* Co2Si(100)/Al(111): r2SCAN+rVV10 work of separation 4.36 J m⁻², shortest distance across the interface 2.25 Å, work function of the film minus that of the substrate -0.0834 eV
* Immm CsS(011) on P63/mmc YCuO2(10-10): r2SCAN+rVV10 work of separation 0.234 J m⁻², shortest distance across the interface 3.08 Å, interface dipole potential -0.634 eV
* Cs2TeCl6(100)/WO3(001): r2SCAN+rVV10 work of separation 0.16 J m⁻², shortest distance across the interface 3.10 Å, interface dipole potential -1.29 eV
* P-3m1 Co2AlSi2(0001) on Cmce Ga(001): r2SCAN+rVV10 work of separation 1.89 J m⁻², shortest distance across the interface 2.34 Å, work function of the film minus that of the substrate 0.80 eV
* CaS(100)/AlP(110): r2SCAN+rVV10 work of separation 0.407 J m⁻², shortest distance across the interface 2.39 Å, interface dipole potential -1.30 eV
* F-43m BeTe(110) on I-42d ZnSnP2(110), fit 3: r2SCAN+rVV10 work of separation 0.59 J m⁻², minimum film–substrate interatomic distance 2.14 Å, interface dipole energy -0.23 eV
* R3c LiTaO3(11-20) on Fm-3m MgS(100): r2SCAN+rVV10 work of separation 0.77 J m⁻², shortest distance across the interface 2.00 Å, interface dipole potential -0.63 eV
* AgInS2(103)/CuAlTe2(103): r2SCAN+rVV10 work of separation 1.49 J m⁻², minimum film–substrate interatomic distance 2.28 Å, interface dipole energy 0.35 eV
* TiO2(112) (I41/amd)/La4Ti3O12(10-14): r2SCAN+rVV10 work of separation 1.45 J m⁻², shortest distance across the interface 1.88 Å, interface dipole potential 1.69 eV
* Rh(111) on KTaO3(110) (cubic perovskite structure): r2SCAN+rVV10 (remark: this method failed a lab check: a work of adhesion's change between two substrates) work of separation 1.07 J m⁻², adhesion work (no more than twice the surface energy of the metal) 1.07 J m⁻², θ_c 127 °
* HfN(100)/HfC(100): r2SCAN+rVV10 work of separation 4.56 J m⁻², shortest distance across the interface 2.22 Å, work function of the film minus that of the substrate -1.90 eV
* TiSi2(010) (Cmcm)/Co2B(211): r2SCAN+rVV10 work of separation 4.31 J m⁻², shortest distance across the interface 2.10 Å, work function of the film minus that of the substrate 0.267 eV
* P-3m1 La2O3(0001) on P42/mnm MgF2(110): r2SCAN+rVV10 work of separation 0.969 J m⁻², shortest distance across the interface 1.93 Å, interface dipole potential -0.612 eV
* Pnma ZrPtGe(101) on P4/mmm TiAl(110): r2SCAN+rVV10 work of separation 3.46 J m⁻², shortest distance across the interface 2.46 Å, work function of the film minus that of the substrate 0.43 eV
* AlGaAs2(100) [zincblende (110)]/hexagonal CdS(11-20): r2SCAN+rVV10 work of separation 0.82 J m⁻², shortest distance across the interface 2.25 Å, interface dipole potential -0.05 eV
* Cmcm Zr3AlN(010) on Cmcm SrSn(010): r2SCAN+rVV10 work of separation 1.75 J m⁻², shortest distance across the interface 3.01 Å, work function of the film minus that of the substrate 1.89 eV